Computed values

We ran DFT-r2SCAN on SnPt [Pm-3m, #221] and found that its cell volume V is 37.28 Å³ and its number of formula units Z is 1.
We ran r2SCAN+rVV10 on SnNbO3 [Fd-3m] and found that its volume of the unit cell is 1162 Å³, its number of atoms in the cell is 80 and its volume per atom is 14.52 Å³.
When Ga8Si [P2/c] is calculated with DFT-r2SCAN, the unit cell volume is 1409 Å³ and the number of formula units Z is 8.
We ran DFT-r2SCAN on Ni₂CaGeP [I4mm, #107] and found that its unit cell volume is 152.3 Å³, its number of atoms in the cell is 10 and its volume per atom is 15.23 Å³.
When Al₃Cu₂CoZrHf₂ [Amm2, #38] is calculated with DFT-PBEsol, the unit-cell volume (18 atoms) is 282.5 Å³.
We ran optPBE-vdW on NbTiS₄ [P2/m, #10] and found that its volume of the conventional unit cell is 119.9 Å³ and its number of formula units Z is 1.
When Ta₂LaCs₂O₈ [P4/mmm, #123] is calculated with DFT-PBE, the conventional cell volume is 236.2 Å³ and the number of formula units Z is 1.
When Al₉Si₂O₁₉B [Cm, #8] is calculated with DFT-r2SCAN, the cell volume is 654.1 Å³, the number of atoms in the cell is 62 and the volume per atom is 10.55 Å³.
When BeP₂O₆ [P4₃2₁2, #96] is calculated with PBE0, the cell volume V is 443.5 Å³ and the number of atoms in the cell is 36.
We ran r2SCAN+rVV10 on K3BrF2 [Immm] and found that its volume of the conventional unit cell (12 atoms) is 295.0 Å³.
When SiAs₂Te₄ [R-3m, #166] is calculated with r2SCAN+D4, the cell volume (hexagonal axes) is 564.9 Å³ and the number of atoms in the cell is 21.
We ran DFT-r2SCAN on AgRhCa₂N [P4/mmm, #123] and found that its unit cell volume (5 atoms) is 95.75 Å³.
We ran MEAM (force field) on Fe₃Mn [P2/m, #10] and found that its unit-cell volume is 47.42 Å³ and its number of formula units Z is 1.
When RuTiSi [Pnma, #62] is calculated with r2SCAN+D3(BJ), the unit cell volume is 170.5 Å³, the number of formula units Z is 4 and the volume per atom is 14.21 Å³.
When SnBi₂Zr₃ [Cmcm, #63] is calculated with DFT-PBEsol, the unit cell volume (24 atoms) is 578.8 Å³.
We ran r2SCAN+rVV10 on Rh₄Mn₃As [Im-3m, #229] and found that its unit cell volume (Z = 2) is 221.3 Å³.
We ran PBE+U on VTa₃S₁₀ [Amm2, #38] and found that its unit cell volume is 789.6 Å³ and its number of formula units Z is 2.
We ran r2SCAN+rVV10 on HoAgKCl₅ [C2/c, #15] and found that its unit-cell volume is 903.7 Å³ and its number of formula units Z is 4.
When WTiMo2S8 [Pm] is calculated with rev-vdW-DF2, the cell volume V (12 atoms) is 220.1 Å³.
When Ni₂PtCo₃Fe₂ [Fmm2, #42] is calculated with DFT-PBEsol, the cell volume V is 359.5 Å³ and the number of formula units Z is 4.
We ran SevenNet-l3i5 (machine-learned potential) on V₂Ti₂HfN₅ [R3m, #160] and found that its cell volume V (hexagonal axes, 30 atoms) is 290.5 Å³.
When AuLaN [P4/nmm, #129] is calculated with HISS, the conventional cell volume (Z = 2) is 109.8 Å³.
We ran DFT-r2SCAN on BaSeF [Cmce, #64] and found that its volume of the conventional unit cell (Z = 8) is 615.4 Å³ and its volume per atom is 25.64 Å³.
When As₄O₄Cl₁₂ [P-1, #2] is calculated with DFT-r2SCAN, the volume of the unit cell is 502.6 Å³ and the number of atoms in the cell is 20.
We ran BLYP on half-Heusler SnPdHf and found that its unit cell volume (Z = 4) is 269.5 Å³.
We ran PET-OMAD-S (machine-learned potential) on AlGa₂As₃ [I-4m2, #119] and found that its cell volume (12 atoms) is 273.5 Å³.
When NiLa₂Ba₂As₄ [P2₁/c, #14] is calculated with DFT-r2SCAN, the unit cell volume is 2140 Å³ and the number of formula units Z is 8.
When Zr₅Ge₃O [P6₃/mcm, #193] is calculated with DFT-r2SCAN, the unit-cell volume is 311.6 Å³, the number of atoms in the cell is 18 and the volume per atom is 17.31 Å³.
We ran WC on CsAu3S2 [P-3m1] and found that its cell volume is 161.7 Å³ and its number of atoms in the cell is 6.
When Na2GeO3 [Cmc21] is calculated with DFT-r2SCAN, the volume of the conventional unit cell is 328.9 Å³ and the number of atoms in the cell is 24.
When ZrHf₃O₈ [Amm2, #38] is calculated with DFT-PBEsol, the unit cell volume is 260.8 Å³ and the number of atoms in the cell is 24.
We ran DFT-PBEsol on NiRhPt [P3m1, #156] and found that its cell volume (Z = 2) is 79.79 Å³.